Computed values

| Compound | Space group | Case | Method | Remark | Result |
|---|---|---|---|---|---|
| Pd2GeO6 | C2/m | - | r2SCAN+D3(BJ)-ATM | - | effective mass of electrons 1.02 mₑ |
| CuAgAu14 | Amm2 | - | r2SCAN | - | enthalpy of formation -0.01 eV/atom |
| Lu4Hf3O12 | P-1 | Hf(i) center, in the growth limit that most favours this defect | r2SCAN with HSE06 band edges | - | energy of defect formation with the Fermi level at the gap centre 0.24 eV |
| PrBi | Fm-3m | holes | r2SCAN+SOC | The undoped crystal's own electrons and holes change the coefficient by 10 μV/K or more up to 10²⁰ per cm³ at 300 K, up to 10²¹ at 600 K and up to 10²¹ at 900 K, and the second set's often at heavier doping and lower temperature too. Those values, of which some even have their sign reversed, hang on the overlap, and on giving electrons and holes the same relaxation time. r2SCAN can close a real gap. In the DFT code and without spin-orbit coupling, HSE06 gives these bands no gap | Seebeck coefficient (1e+18 cm⁻³ doping, 600 K) -23 μV K⁻¹; Seebeck coefficient (1e+19 cm⁻³ doping, 600 K) -23 μV K⁻¹; Seebeck coefficient (1e+20 cm⁻³ doping, 600 K) -21 μV K⁻¹; Seebeck coefficient (1e+21 cm⁻³ doping, 600 K) 21 μV K⁻¹ |
| Ba12RhAu6 | R-3 | - | r2SCAN | - | mean Bader basin volume V_Bader of Ba 37.5 Å³; mean Bader basin volume V_Bader of Rh 43.7 Å³; mean Bader basin volume V_Bader of Au 53.4 Å³ |
| Ca2LaY | P4mm | - | MS-PBEl | - | calculated energy gap 0.00 eV |
| NaHSO4·H2O | Cc | - | r2SCAN | signs depend on the cell's orientation | r11 0.91 pm/V; r51 0.80 pm/V; r42 0.52 pm/V; r13 -0.27 pm/V |
| Ir6Zn5Si | Immm | - | r2SCAN | - | λ_dip (reflectance) 650 nm; reflectance at the dip 40 % |
| K2Te(111) (Fm-3m) covered by Pt(111) (Fm-3m), fit 2 | - | - | r2SCAN+rVV10 | this method failed a lab check: work of separation | ideal work of separation (W_sep) 1.10 J/m^2 |
| InAlSe2 | I4/mcm | - | r2SCAN+rVV10 | - | bulk modulus 38 GPa |
| ordered Mg0.5Cd0.5S | R3m | +1.5% isotropic strain within the (0001) plane | DD-PBE0 | - | calculated minimum direct energy gap 3.226 eV |
| Mn3Pd12Te | P4/mmm | - | r2SCAN | - | EFG Vzz (Te) 9.44 ×10²¹ V/m²; tellurium electric field gradient (EFG) asymmetry parameter 0.00 |
| GdBCO (Ba2GdCu3O7) | - | - | r2SCAN | - | mean atomic volume 13.4 Å3/atom |
| In2Sb4Se4Te5 | Cm | 2D sheet, layer number N = 1 | MGGAC | - | calculated energy gap 0.90 eV |
| Ti4GeN2S | P-6m2 | - | HSE06 | - | calculated energy gap 0.00 eV |
| Fe4PdAl5 | P4/mmm | - | r2SCAN | - | mean Bader charge on iron atoms -1.61 e; mean Bader charge on palladium atoms -1.67 e; mean Bader charge on aluminum atoms 1.63 e |